crystal, space group, method, remark, result
trigonal MgBr₂, P3̄m1, MS2, -, unit cell volume 85.38 Å³; number of formula units Z 1
tetragonal EuVO₄, I4₁/a, r²SCAN, -, unit cell volume 295.7 Å³; number of formula units Z 4
cubic Sr₃HgF₈, Pm3̄m, LDA, -, cell volume 177.5 Å³; number of atoms in the cell 12; volume per atom 14.79 Å³
tetragonal Fe₃Al₄, I4/mmm, SOGGA, -, unit-cell volume (Z = 2) 172.9 Å³
hexagonal MgZr₂C, P6₃/mmc, r²SCAN, -, volume of the conventional unit cell 153.1 Å³; number of formula units Z 2
rhombohedral TiMoC₂, R3m, HSE12s, -, "cell volume V (hexagonal axes, Z = 3) 119.9 Å³"
TmHf4Ni5, Amm2, r²SCAN, -, unit-cell volume 328.0 Å³; number of atoms in the cell 20; volume per atom 16.40 Å³
trigonal InAlNSb, P3m1, GGA-PBEsol, -, unit cell volume (4 atoms) 85.46 Å³
orthorhombic YCoGa₂, Cmcm, r²SCAN, -, unit cell volume (Z = 4) 275.7 Å³
orthorhombic ErPd₂Si, Pnma, r²SCAN, -, cell volume V (16 atoms) 274.4 Å³
Ca2Pd4GaGe, Pmn21, GGA-PBEsol, -, conventional cell volume (Z = 2) 288.3 Å³
tetragonal ordered Hf₀.₄Ti₀.₆N, I4/mmm, GGA-PBEsol, -, unit-cell volume (20 atoms) 205.3 Å³
orthorhombic HfTa₅, Cmmm, r²SCAN, -, unit cell volume (Z = 2) 224.2 Å³
cubic AcN, Fm3̄m, r²SCAN, -, volume of the conventional unit cell (Z = 4) 169.6 Å³
tetragonal CaPb₄S₅, I4/m, r2SCAN+rVV10+SOC, -, cell volume 510.8 Å³; number of formula units Z 2
hexagonal Hg₃Xe, P6₃/mmc, HSE06+D3, -, unit cell volume (Z = 2) 313.5 Å³
monoclinic NaNbSiO₅, Cc, r²SCAN, -, cell volume (Z = 4) 392.0 Å³
Sr2Zn3As2O2, I4/mmm, r²SCAN, -, unit-cell volume (18 atoms) 316.1 Å³
rhombohedral W₃VCrN₅, R3m, HSE06, not the ground state, volume of the unit cell (hexagonal axes) 287.4 Å³; number of formula units Z 3
orthorhombic CsBiOF₂, Pnma, r²SCAN, -, unit cell volume (Z = 4) 421.4 Å³
orthorhombic Sr₅As₂O₂, Ima2, r2SCANh, -, unit cell volume 965.5 Å³; number of formula units Z 4
Ge2Si3, R-3m, GGA-PBE, -, "conventional cell volume (hexagonal axes, 30 atoms) 649.2 Å³"
cubic CrCo, Pm3̄m, r²SCAN, doubtful, volume of the conventional unit cell 24.17 Å³; number of atoms in the cell 2
rhombohedral BaPd₄O₈, R3̄m, GGA-PBEsol, -, cell volume V (hexagonal axes) 611.9 Å³; number of atoms in the cell 39; volume per atom 15.69 Å³
CaLaFe2Ge4, P1, r²SCAN, -, cell volume (Z = 1) 158.5 Å³
monoclinic InBiS₃, C2/m, rVV10, -, volume of the unit cell (20 atoms) 521.1 Å³
monoclinic Ca₃PdAl₃, C2/m, r²SCAN, -, cell volume (28 atoms) 699.2 Å³
Hf2Ni2SnGe, P-4m2, GGA-PBEsol, -, conventional cell volume 103.4 Å³; number of atoms in the cell 6
Co2NiSi3P6, C2, GGA-PBEsol, -, unit cell volume (Z = 2) 392.1 Å³; volume per atom 16.34 Å³
trigonal VWMn₄, P3̄m1, GGA-PBEsol, -, unit-cell volume 140.5 Å³; number of atoms in the cell 12; volume per atom 11.71 Å³
2H-MoSe2, P63/mmc, r2SCAN+rVV10, -, unit cell volume 123.9 Å³; number of formula units Z 2
cubic ordered Sn₀.₆₂₅Si₀.₃₇₅, P4̄3m, SCAN, -, volume of the unit cell (8 atoms) 230.3 Å³